DFT results

r2SCAN+rVV10 gives a-Al₀.₃Si₀.₃Mg₀.₂₆P₀.₁₄O₁.₆₆ (remark: a learned potential made the glass) an optical relative permittivity ε_opt of 2.51 and a static relative permittivity of 6.49. r²SCAN predicts that junitoite (CaZn₂Si₂O₇·H₂O) (at 300 K) has a phonon frequency at which cumulative κ_lat reaches 50% of the total of 53 1/cm.